Calculated properties

Calculations on KZnPS4 [P21/m] with r2SCAN+rVV10 shifted to the HSE06 gap yield a refractive index nb at 589 nm of 2.08, a refractive index along c* at a wavelength of 589 nm of 2.09 and a na(589 nm) of 2.26. Calculations on CeSeBr [P2_1/c] with r2SCAN+rVV10 shifted to the HSE06 gap yield a refractive index (589 nm, nearly ⊥ bc plane) of 2.10, a 589 nm refractive index for polarization 3° off the c-axis of 2.21 and a refractive index nb at 589 nm of 2.22. Calculations on KSmSe4 [P4/nbm] with r2SCAN+rVV10 shifted to the HSE06 gap yield a refractive index perpendicular to the c axis at 589 nm of 3.14 and a c-axis refractive index at 589 nm of 2.38. With r2SCAN shifted to the HSE06 gap, we obtain for Li4Zn(NH2)6 [C222_1] a na(589 nm) of 1.62, a refractive index nb at 589 nm of 1.68 and a c-axis refractive index at 589 nm of 1.62. Calculations on wolframite-type ScTaO4 [P2/c] with r2SCAN shifted to the HSE06 gap yield a refractive index nb at 589 nm of 2.08, a 589 nm refractive index for polarization 37° off the c-axis of 2.13 and a n(589 nm) at 38° from the a axis of 2.16. With r2SCAN shifted to the HSE06 gap, we obtain for K3GdSi2O7 [P6_3/mcm] a refractive index perpendicular to the c axis at 589 nm of 1.63 and a c-axis refractive index at 589 nm of 1.64. With r2SCAN shifted to the HSE06 gap, we obtain for NaGaH3 [P21/c] a 589 nm refractive index for polarization 23° off the c-axis of 1.84, a refractive index nb at 589 nm of 1.84 and a n(589 nm) at 39° from the a axis of 1.93. With r2SCAN shifted to the HSE06 gap, we obtain for NaH3F4 [R-3c] a refractive index perpendicular to the c axis at 589 nm of 1.33 and a c-axis refractive index at 589 nm of 1.27. Calculations on dipotassium molybdate [C2/m] with r2SCAN shifted to the HSE06 gap yield a refractive index (589 nm, nearly ⊥ ab plane) of 1.77, a refractive index nb at 589 nm of 1.79 and a n(589 nm) at 9° from the a axis of 1.79. With r2SCAN shifted to the HSE06 gap, we obtain for Tutton salt Tl2Cu(SO4)2·6H2O a 589 nm refractive index for polarization 46° off the c-axis of 1.59, a refractive index nb at 589 nm of 1.59 and a n(589 nm) at 30° from the a axis of 1.60. In experiments on it, the refractive index is 1.6096 (at 589 nm, middle principal value). Calculations on Tb2TeS2 [Immm] with r2SCAN+rVV10 shifted to the HSE06 gap yield a na(589 nm) of 2.95, a refractive index nb at 589 nm of 2.53 and a c-axis refractive index at 589 nm of 2.76. With r2SCAN shifted to the HSE06 gap, we obtain for Bi3SbO7 [P-1] a n(589 nm) at 23° from the a axis of 2.29, a refractive index at 589 nm for light polarized at 42° to b of 2.34 and a 589 nm refractive index for polarization 4° off the c-axis of 2.38. With r2SCAN shifted to the HSE06 gap, we obtain for hexagonal lithium cadmium borate a refractive index perpendicular to the c axis at 589 nm of 1.78 and a c-axis refractive index at 589 nm of 1.72. With r2SCAN+rVV10 shifted to the HSE06 gap, we obtain for C7H5Cl5OTi [P-1] a 589 nm refractive index for polarization 32° off the c-axis of 1.83, a n(589 nm) at 9° from the a axis of 2.08 and a refractive index at 589 nm for light polarized at 56° to b of 2.17. Calculations on NaGaSbH [P3m1] with r2SCAN shifted to the HSE06 gap yield a refractive index perpendicular to the c axis at 589 nm of 3.86 and a c-axis refractive index at 589 nm of 2.69. With r2SCAN shifted to the HSE06 gap, we obtain for BaGaF5 [P2_12_12_1] a na(589 nm) of 1.51, a refractive index nb at 589 nm of 1.52 and a c-axis refractive index at 589 nm of 1.52.